Simulation summary

crystal & space group & system & theory & remark & highest phonon wavenumber at q = 0 (without LO–TO splitting) [cm^-1] \\
\hline
Sr3ZnO4 & Cmmm & - & MACE-MPA-0 (machine-learned potential) & without LO-TO splitting & 469 \\
Cd2Zn3S2Se3 & Imm2 & - & GGA-PBEsol & without LO-TO splitting & 297 \\
Ba$_{2}$CoF$_{6}$ & No. 64 & - & r2SCAN+U & without LO-TO splitting & 440 \\
NiAgSn6 & R-3 & - & GGA-PBEsol & without LO-TO splitting & 235 \\
TaAu & No. 129 & - & EAM (force field) & doubtful: it relaxed to a cell whose proportions differ from the given one's by over 8%; without LO-TO splitting & 136 \\
Hf3Se4Te2 & C2/m & -4.5% biaxial strain in the (100) plane & rVV10 & without LO-TO splitting & 209 \\
antiperovskite Ti$_{3}$AlC & - & (001)-plane biaxial strain: +1.2% & HSE03 & without LO-TO splitting & 726 \\
Al3PAs2 & P63mc & -1% uniaxial strain along [1-100] & GGA-PBEsol & without LO-TO splitting & 448 \\